Compound	Space group	Theory	Result
InSc2Se	R-3m, #166	PBEsol	elastic Debye temperature 317.9 K
FeCo3Ca2Sr2O12	Pm, #6	r2SCAN+U	nearest neighbours (Co–O) 1.77 Å; nearest neighbours (Fe–O) 1.86 Å; nearest neighbours (Ca–O) 2.34 Å; nearest neighbours (Sr–O) 2.52 Å